Calculated properties

formula; space group; system; theory; RPBE adsorption energy of O [eV]
LaCu3O4; Pm-3n; (110) surface; RPBE; 2.26